DFT results

| Compound | Symmetry | Theory | Cell volume V (Z = 2) [Å³] |
|---|---|---|---|
| La3Y3Hg3Mg2Al | Imm2 | DFT (PBEsol) | 642.8 |